DFT results

| Formula | Symmetry | Functional | Result |
|---|---|---|---|
| CoZn | Pmma, #51 | r²SCAN | conventional cell volume (Z = 2) 48.04 Å³ |
| ZrGe3O8 | C222 | rigid-ion Morse (force field) | conventional cell volume 269.7 Å³; number of formula units Z 2 |
| HfTiAuCu | P4mm, #99 | PBEsol | conventional cell volume 65.41 Å³; number of atoms in the cell 4 |
| InAlGaBP₄ | Pm, #6 | r²SCAN | conventional cell volume (Z = 1) 154.9 Å³ |
| MgO | Fm-3m | LDA | conventional cell volume 73.33 Å³; number of atoms in the cell 8 |
| Li3PS4 | P-43m | revTPSS | conventional cell volume (8 atoms) 212.6 Å³ |
| Rb₃ScSb₂Se₆ | C2/m, #12 | r2SCAN+rVV10 | conventional cell volume (24 atoms) 703.7 Å³ |
| PdCu₂O₄ | I4₁/a, #88 | r²SCAN | conventional cell volume 290.2 Å³; number of atoms in the cell 28; volume per atom 10.36 Å³ |